DFT results

We ran HSE06 hybrid DFT on SnGe3SeS2Te (Pm) (remark: doubtful: it includes the strain energy of another functional's geometry) and found that its energy relative to the composition-weighted average of SnGe3Se3Te and SnGe3S3Te in their Pm forms is 9.298 meV atom⁻¹.